First-principles data

Crystal, Symmetry, Case, Theory, Metric chroma (C*), Solar absorptivity of a planar surface [%], Visible light transmission (VLT) at 10 nm film thickness [%], Photon-energy span of the hyperbolic band [eV], Difference in %R between polarizations (λ = 633 nm) [points]
YIr2, "P63/mmc, #194", "wavelength: 633, thickness: 10", r2SCAN meta-GGA, 3, 37, 15, 0.00, 1